Calculated properties

MgZnO₂ in Pmc2₁, orthorhombic / DFT (r2SCAN) / rms displacement along one axis (O, 0 K): 5.4 pm / rms displacement along one axis (O, 300 K): 7.9 pm / rms displacement along one axis (Mg, 0 K): 5.0 pm / rms displacement along one axis (Mg, 300 K): 7.8 pm / rms displacement along one axis (Zn, 0 K): 4.2 pm / rms displacement along one axis (Zn, 300 K): 8.1 pm
spinel ZnGa₂O₄ / DFT (r2SCAN) / rms displacement along one axis (O, 0 K): 5.0 pm / rms displacement along one axis (O, 300 K): 6.6 pm / rms displacement along one axis (Zn, 0 K): 3.9 pm / rms displacement along one axis (Zn, 300 K): 6.8 pm / rms displacement along one axis (Ga, 0 K): 3.5 pm / rms displacement along one axis (Ga, 300 K): 6.0 pm